First-principles data

## C18H12N2NiO4 (C2/m, #12)
r²SCAN+rVV10 results
magnetization M: 0.00 μ_B/atom